Computed values

Task: estimate the r2SCAN+rVV10 and r2SCAN result for tetragonal silver hafnium telluride (Ag<sub>4</sub>HfTe<sub>4</sub>) (space group I-42m, tetragonal).
Answer: elastic stiffness C11 58.8 GPa, elastic stiffness C12 32.6 GPa, elastic stiffness C13 37.0 GPa, elastic stiffness C33 61.6 GPa, elastic stiffness C44 12.5 GPa and elastic stiffness C66 20.0 GPa

Q: What does DFT-HSE06 give for interstitial O (O<sub>i</sub>) in cubic yttrium scandium oxide (YSc<sub>3</sub>O<sub>6</sub>) (space group Ia-3, cubic)?
A: The ZPL position for electron capture by a center of charge +1 is 4.57 eV, the Franck-Condon shift d<sub>FC</sub> for capture of an electron by a center of charge +1 is 1.37 eV, the average phonon energy ⟨ħω⟩ for electron trapping at a defect of charge +1 is 101 meV, the Huang–Rhys factor (lower bound) for electron capture in the +1 charge state is 13.5, the classical ΔE<sub>b</sub> for nonradiative electron capture at charge +1 is 1.86 eV and the free-to-bound emission peak (radiative electron capture, initial q = +1) is 3.20 eV.

Task: estimate the DFT-r2SCAN result for MnFe2Pd9 (space group P4/mmm).
Answer: average QTAIM charge of Mn 0.95 e, average QTAIM charge of Fe 0.84 e and average QTAIM charge of Pd -0.29 e

Q: What does r2SCAN+U give for monoclinic Mn<sub>2</sub>Si(P<sub>2</sub>O<sub>7</sub>)<sub>2</sub> (space group C2/c, monoclinic)?
A: The bulk modulus divided by modulus of rigidity is 1.45, the v<sub>l</sub> is 6.13 km/s, the shear wave velocity is 3.67 km/s, the average acoustic velocity is 4.06 km/s, the θ<sub>D</sub> is 521 K and the lower limit of lattice thermal conductivity is 1.4 W m-1 K-1.

Q: What does DFT-r2SCAN give for triclinic intermetallic NbPd<sub>4</sub>Au<sub>2</sub> (space group P1, triclinic)?
A: The ρλ figure of merit along the worst transport axis is 34.9 ×10⁻¹⁶ Ω m².

Task: estimate the DFT-HSE06 result for scheelite-type CaMoO<sub>4</sub>.
Answer: maximum Gamma-point phonon wavenumber with the LO-TO correction 943 cm^-1

Task: estimate the DFT-r2SCAN result for La3Os (space group Pnma).
Answer: DOS(E<sub>F</sub>) 1.11 per eV per atom

Q: What does DFT-r2SCAN give for orthorhombic SmOF (space group Pnma, orthorhombic) (remark: 4f levels left out)?
A: The E above hull is 35 meV per atom and the crystal density is 7.76 g/cm3.
Experiment gives SmOF (phase not stated) a density of 7.17 g/cm³.